Simulation summary

GGA-PBEsol predicts that MgCu2SnSeTe3 (Cm) has a unit cell volume (16 atoms) of 444.7 Å³.
r²SCAN predicts that La2Ni2AsP (Amm2) has a unit cell volume of 238.3 Å³ and a number of formula units Z of 2.
GGA-PBEsol gives Zn4BiSe2Cl (I4/mmm) a cell volume V of 318.9 Å³ and a number of atoms in the cell of 16.
r2SCAN+D3(BJ) predicts that Sn3Se2S4 (P-1) has a unit cell volume of 217.1 Å³ and a number of formula units Z of 1.
GGA-PBE predicts that Hf2V3Si (P63/mmc) has a cell volume of 193.8 Å³ and a number of atoms in the cell of 12.
r²SCAN predicts that NbCu2Ir (P4/mmm) has a unit cell volume of 55.82 Å³ and a number of atoms in the cell of 4.
r2SCAN+D4 gives Hf2SiAsTe2 (P-4m2) a volume of the unit cell of 139.3 Å³ and a number of formula units Z of 1.
GGA-PBEsol predicts that chalcopyrite ZnGeAs2 (I-42d) has a unit cell volume (Z = 4) of 357.7 Å³.
GGA-PBE predicts that Cs5AgSe3 (P-62m) has a volume of the unit cell (9 atoms) of 429.2 Å³.
vdW-DF3-opt2 predicts that BaCaZn (P4/nmm) has a unit cell volume (Z = 2) of 205.5 Å³.
GGA-PBEsol gives lanthanum copper oxytelluride (P4/nmm) a unit cell volume (8 atoms) of 156.9 Å³ and a volume per atom of 19.61 Å³.
optB86b-vdW gives TaAg3 (Pm-3m) a unit cell volume (4 atoms) of 70.17 Å³.
r2SCAN+rVV10 gives TiTe5 (Cmcm) a cell volume V (24 atoms) of 766.6 Å³.
SevenNet-0 (machine-learned potential) predicts that SrZn2 (P4/nmm) has a unit-cell volume of 155.2 Å³, a number of atoms in the cell of 6 and a volume per atom of 25.87 Å³.
GGA-PBE gives NbMnC2 (P-6m2) a unit cell volume (Z = 1) of 39.16 Å³.
LDA gives In5P2Sb3 (Imm2) a volume of the unit cell of 602.4 Å³ and a number of formula units Z of 2.